compound	space group	theory	result
hexagonal CuCNO	P6_3mc	GGA-PBEsol	cell volume V 95.28 Å³; number of atoms in the cell 8
cubic HgSe2	Pa-3	r²SCAN+rVV10	cell volume V 304.7 Å³; number of formula units Z 4; volume per atom 25.39 Å³
rhombohedral La2LuNi9	R-3m	SevenNet-0 (machine-learned potential)	cell volume V (hexagonal axes) 532.0 Å³; number of formula units Z 3; volume per atom 14.78 Å³
hexagonal TaMoN2	P-6	MS0	cell volume V 132.9 Å³; number of atoms in the cell 12
θ-Al2O3	C2/m	rigid-ion Morse (force field)	cell volume V 178.7 Å³; number of formula units Z 4
tetragonal OsO2	P4_2/mnm	rev-vdW-DF2	cell volume V 64.44 Å³; number of atoms in the cell 6; volume per atom 10.74 Å³
rhombohedral Sn5Te6	R-3m	r²SCAN+rVV10	cell volume V (hexagonal axes) 1050 Å³; number of atoms in the cell 33
rutile SnO2	P42/mnm	r2SCAN meta-GGA	cell volume V (6 atoms) 72.87 Å³
trigonal NiPt15Si24	P3m1	r2SCAN meta-GGA	cell volume V (Z = 1) 628.4 Å³
hexagonal Tl2Ag2SeTe	P-6m2	GGA-PBEsol	cell volume V 160.0 Å³; number of formula units Z 1
tetragonal Na2Zn2O3	P4_32_12	r2SCAN meta-GGA	cell volume V (28 atoms) 354.8 Å³
rhombohedral ordered CoGa0.75Al0.25	R-3m	HSEsol	cell volume V (hexagonal axes, 24 atoms) 265.0 Å³
TiMoCo6	P-6m2	EAM (force field)	cell volume V 99.03 Å³; number of atoms in the cell 8
hexagonal CaRu6P4	P-6m2	r2SCAN meta-GGA	cell volume V 153.1 Å³; number of formula units Z 1
tetragonal SrCu2AlS4	I-42m	r2SCAN meta-GGA	cell volume V 315.5 Å³; number of formula units Z 2; volume per atom 19.72 Å³
Hg3Tl	Pm-3m	r2SCAN meta-GGA	cell volume V 109.2 Å³; number of atoms in the cell 4; volume per atom 27.31 Å³